Computed values

HSE06 hybrid DFT run on In3HfRh8 (P3m1) finished: unit cell volume (12 atoms) = 193.4 Å³, volume per atom = 16.12 Å³